Computed values

Tl2YBiSe4 in C2/c by r2SCAN+rVV10 → cell volume V (32 atoms) 930.6 Å³, volume per atom 29.08 Å³